Calculated properties

Negative charge carriers (e⁻) in CdI2-type PtO2 was studied in r²SCAN + spin-orbit coupling, where its highest power factor over relaxation time (300 K) equals 27 ×10¹⁰ W/(m K² s), its highest power factor over relaxation time (600 K) equals 74 ×10¹⁰ W/(m K² s) and its highest power factor over relaxation time (900 K) equals 110 ×10¹⁰ W/(m K² s).